an amorphous SiO2/HfO2 stack with an oxide layer whose cations are 75% neodymium and 25% vanadium was studied in r2SCAN meta-GGA (remark: a learned potential made the glass), where its additional thickness equals 2.87 Å and its energy per cation with respect to the bulk crystalline oxide equals -0.430 eV.